Simulation summary

| formula | space group | system | theory | remark | result |
|---|---|---|---|---|---|
| Pnma PtSi(100)/P4_2/nmc HfO2(101) | - | - | r2SCAN+rVV10 | this method failed a lab check: work of separation | separation work 1.90 J m⁻² |
| La1 Te5 Y4 | Immm | - | r2SCAN+rVV10 | - | average Bader volume of La 24.0 Å3; average Bader volume of Y 17.5 Å3; average Bader volume of Te 41.0 Å3 |
| Hf1 Nb4 Ta5 | P4/mmm | - | r2SCAN | - | Hf 5d contribution to N(EF) in states per eV per Hf atom 1.18; Ta 5d contribution to N(EF) in states per eV per Ta atom 1.13; Nb 4d contribution to N(EF) in states per eV per Nb atom 1.11 |
| Co1 Sb1 Zn1 | F-43m | - | r2SCAN | - | density of states at the Fermi energy including spin-orbit interaction 0.69 per eV per atom |
| Zn2Sn2As3P | C2 | Sn on Zn's site | r2SCAN+rVV10 with HSE06 band edges | - | transition level ε(2+/+) measured from the VBM 0.95 eV; transition level ε(2+/+) measured down from the CBM 0.02 eV; transition level ε(+/0) measured from the VBM 0.96 eV; donor ionization energy (+/0) 0.00 eV |
| Au2 Cu1 La1 | C2/c | - | r2SCAN | - | occupation n_5d per La atom 2.3; occupied La 5d band centre relative to EF -2.81 eV; occupation n_4f per La atom 0.2; occupied La 4f band centre relative to EF -2.65 eV; occupation n_3d per Cu atom 9.7; occupied Cu 3d band centre relative to EF -2.85 eV |
| Cr1 Mn1 Nb2 | Fm-3m | - | r2SCAN | - | Nb–Cr nearest-neighbor distance 2.66 Å; Nb–Mn nearest-neighbor distance 2.66 Å |
| Al1 Au6 Si1 | P-3 | - | a learned potential, on a structure that the potential relaxed and DFT didn't | - | mean atomic volume of the structure optimised with a machine-learned potential and not with DFT 16.74 Å³/atom; formation energy from a machine-learning potential on its own relaxed structure without DFT relaxation -0.066 eV atom⁻¹; energy relative to competing phases from a machine-learning potential, on a geometry optimized with the potential but not with DFT 61 meV/atom |
| Zn2SnGeN4 | Pmn21 | - | r2SCAN | - | electron effective mass along a 0.14 m_0; effective mass of electrons along the crystallographic c axis 0.14 m_0; me*[010] 0.16 m_0 |
| rock-salt vanadium(II) oxide | Fm-3m | - | BEEF-vdW | - | spin moment per V atom 1.92 Bohr magnetons |
| C16H14N2O4Zn | P-1 | - | r2SCAN+rVV10 shifted to the HSE06 gap | - | refractive index at 589 nm in a direction 10° from the b axis 1.61; n (λ = 589 nm, E at 19° to a) 1.68; refractive index (589 nm, 31° from c) 1.83 |
| Cr2 Ir1 Ru5 | Amm2 | - | r2SCAN | - | calculated VBM–CBM gap 0.00 eV |
| Ta4GeC2 | Cmcm | - | r2SCAN | - | elastic modulus c44 71.1 GPa; elastic modulus c55 160 GPa; elastic modulus c66 188 GPa |
| Y4GeSb2Se | P2/m | - | r2SCAN+rVV10 | - | shear modulus G 43.8 GPa; Young's modulus of elasticity 109 GPa; Poisson's ratio 0.24; ρ 5.76 g/cm3; bulk modulus −V(∂P/∂V) 69.9 GPa; AU 0.93 |
| MnCo3N | Pm-3m | - | r2SCAN | - | Mn 3d contribution to N(EF) in states per eV per Mn atom 0.050; Co 3d contribution to N(EF) in states per eV per Co atom 0.29; N 2p contribution to N(EF) in states per eV per N atom 0.10 |
| K1 La1 S1 Se1 | R3m | - | r2SCAN | - | electron band mass 0.68 m_0 |